[r2SCAN meta-GGA] Cr₃Mn₃P₂ (C2): enthalpy of formation = -0.3 eV atom⁻¹
[rev-vdW-DF2] tr3-CaSi₂: enthalpy of formation = -0.4 eV atom⁻¹ [experiment: CaSi2 (C12, R-3m): formation enthalpy = -151 kJ/mol (298 K)]
[r2SCAN meta-GGA] ScIn (P4/mmm): enthalpy of formation = -0.6 eV atom⁻¹
[r2SCAN+rVV10] Ba4IrPt (C2/c): enthalpy of formation = -0.4 eV atom⁻¹
[r2SCAN meta-GGA] Ca₃Ni₂Zn₇ (R3̄m): enthalpy of formation = -0.3 eV atom⁻¹
[SevenNet-0 (machine-learned potential)] Sn2Ge9C (P3m1) (remark: doubtful: it relaxed to a cell whose proportions differ from the given one's by over 8%): enthalpy of formation = 0.3 eV atom⁻¹
[r2SCAN+U] BaKO₄U (I4mm): enthalpy of formation = -3.1 eV atom⁻¹
[r2SCAN meta-GGA] F₆GeSr (P4₂/m): enthalpy of formation = -3.3 eV atom⁻¹
[r2SCAN meta-GGA] O₆Sc₂SrTi (P3̄m1): enthalpy of formation = -3.3 eV atom⁻¹
[r2SCAN meta-GGA] TlLa3O6 (Cmc21): enthalpy of formation = -3.0 eV atom⁻¹
[vdW-DF-cx] α-PtTi: enthalpy of formation = -0.9 eV atom⁻¹
[r2SCAN meta-GGA] Ga₂Pt₂Sc (P2₁/m): enthalpy of formation = -0.9 eV atom⁻¹
[OFR2] MgSnTi₂ (P4/mmm): enthalpy of formation = -0.2 eV atom⁻¹
[BLYP] Ti3Au2NiGaAl2 (Amm2) (remark: doubtful: it includes the strain energy of another functional's geometry): enthalpy of formation = -0.5 eV atom⁻¹
[MS-PBEl] AgAlTe₄Zn₂ (I4̄2m) (remark: doubtful: it includes the strain energy of another functional's geometry): enthalpy of formation = -0.4 eV atom⁻¹
[r2SCAN meta-GGA] Au2PdSn (F-43m): enthalpy of formation = -0.1 eV atom⁻¹